Calculated properties

We ran r2SCAN with HSE06 band edges on an antimony-on-aluminum substitution (SbAl) in wurtzite AlN [P6_3mc] and found that its ZPL energy for hole capture by the +1 charge state is 3.20 eV, its lattice relaxation energy for hole capture by the +1 charge state is 0.87 eV, its average phonon energy ⟨ħω⟩ for hole trapping at a defect of charge +1 is 78 meV, its lower bound on the electron–phonon coupling strength (Huang–Rhys S) for hole capture at defect charge +1 is 11.2, its classical energy barrier for hole capture by multiphonon emission at charge +1 is 1.55 eV and its luminescence band maximum for radiative capture of a hole by the defect with charge +1 is 2.33 eV. We ran r2SCAN+rVV10 and r2SCAN on olivine-type Ca2GeS4 and found that its Fröhlich α (electrons) is 2.20, its electron polaron binding energy Ep is 90 meV, its polaron effective mass m*p (electron) is 1.8 m_e and its effective LO phonon energy ħω_LO is 40 meV.